Simulation summary

1. Pd<sub>8</sub>Ge<sub>2</sub>Bi (C2/m): DFT (r2SCAN) CIE L* 79, redness (a*) 0.00, b* coordinate in CIELAB colour space 4, chroma in the CIE L*a*b* colour space 4
2. Nb<sub>4</sub>TaSr<sub>2</sub>O<sub>9</sub> (P4/mmm): DFT (r2SCAN) CIE L* 67, redness (a*) -12, b* coordinate in CIELAB colour space 18, chroma in the CIE L*a*b* colour space 21
3. Ti<sub>3</sub>Zr<sub>2</sub>ScN<sub>6</sub> (C2/m): DFT (r2SCAN) CIE L* 85, redness (a*) -2, b* coordinate in CIELAB colour space 54, chroma in the CIE L*a*b* colour space 54
4. InMg<sub>4</sub>Ba (Cmcm): DFT (r2SCAN) CIE L* 84, redness (a*) -1, b* coordinate in CIELAB colour space -2, chroma in the CIE L*a*b* colour space 2
5. Sn<sub>4</sub>AuAg (P2/m): DFT (r2SCAN) CIE L* 91, redness (a*) -1, b* coordinate in CIELAB colour space 6, chroma in the CIE L*a*b* colour space 6
6. Sn<sub>3</sub>Zn<sub>2</sub>Ca<sub>3</sub> (Cmcm): DFT (r2SCAN) CIE L* 80, redness (a*) 0.00, b* coordinate in CIELAB colour space -3, chroma in the CIE L*a*b* colour space 3
7. TaTiN (P3m1): DFT (r2SCAN) CIE L* 77, redness (a*) -2, b* coordinate in CIELAB colour space 3, chroma in the CIE L*a*b* colour space 3
8. Nb2RhPd (P4/mmm): DFT (r2SCAN) CIE L* 84, redness (a*) -2, b* coordinate in CIELAB colour space 8, chroma in the CIE L*a*b* colour space 8
9. Ga<sub>2</sub>Cu<sub>2</sub>Ba (I4/mmm): DFT (r2SCAN) CIE L* 81, redness (a*) 2, b* coordinate in CIELAB colour space 5, chroma in the CIE L*a*b* colour space 5
10. RbPtPb2 (Cmcm): DFT (r2SCAN) CIE L* 72, redness (a*) 0.00, b* coordinate in CIELAB colour space 2, chroma in the CIE L*a*b* colour space 2
11. HfMg<sub>4</sub>Sc<sub>5</sub> (P4/mmm): DFT (r2SCAN) CIE L* 79, redness (a*) 2, b* coordinate in CIELAB colour space 2, chroma in the CIE L*a*b* colour space 3
12. Hf<sub>2</sub>SeS<sub>2</sub> (Immm): DFT (r2SCAN) CIE L* 61, redness (a*) 22, b* coordinate in CIELAB colour space 5, chroma in the CIE L*a*b* colour space 22
13. Sn<sub>2</sub>AuNi<sub>2</sub>Sb<sub>2</sub> (R-3m): DFT (r2SCAN) CIE L* 83, redness (a*) 0.00, b* coordinate in CIELAB colour space 2, chroma in the CIE L*a*b* colour space 2
14. Sc2ZnGa5 (Pbam): DFT (r2SCAN) CIE L* 87, redness (a*) -2, b* coordinate in CIELAB colour space 0.00, chroma in the CIE L*a*b* colour space 2
15. CuRhScSi<sub>2</sub> (I-4m2): DFT (r2SCAN) CIE L* 76, redness (a*) 0.00, b* coordinate in CIELAB colour space 10, chroma in the CIE L*a*b* colour space 10
16. Zr5Sb (Cmmm): DFT (r2SCAN) CIE L* 77, redness (a*) -1, b* coordinate in CIELAB colour space -2, chroma in the CIE L*a*b* colour space 2